{"formula": "hexagonal Nb₂ZnC", "sg": "P6₃/mmc", "xc": "r2SCAN meta-GGA", "volume of the unit cell [Å³]": 116.2, "number of formula units Z": 2, "volume per atom [Å³]": 14.52}
{"formula": "orthorhombic YPtGe", "sg": "Pnma", "xc": "r2SCAN meta-GGA", "volume of the unit cell (Z = 4) [Å³]": 232.4}
{"formula": "Ruddlesden-Popper SrGd₂Al₂O₇", "xc": "r2SCAN meta-GGA", "volume of the unit cell [Å³]": 271.0, "number of formula units Z": 2}
{"formula": "orthorhombic GdNiGa₄", "sg": "Cmcm", "xc": "r2SCAN meta-GGA", "volume of the unit cell (Z = 4) [Å³]": 407.5}
{"formula": "triclinic C₁₀H₈O₄N₆", "sg": "P1̄", "xc": "r2SCAN+rVV10", "volume of the unit cell (Z = 1) [Å³]": 282.8}
{"formula": "CuAuBrI", "sg": "Pmm2", "xc": "PBE+U", "volume of the unit cell [Å³]": 117.2, "number of formula units Z": 1}
{"formula": "triclinic Ca₂AlCrF₁₀", "sg": "P1̄", "xc": "GGA-PBEsol", "volume of the unit cell (Z = 1) [Å³]": 189.6}
{"formula": "Y2RuPtZn", "sg": "Imm2", "xc": "GGA-PBEsol", "volume of the unit cell (Z = 2) [Å³]": 196.3}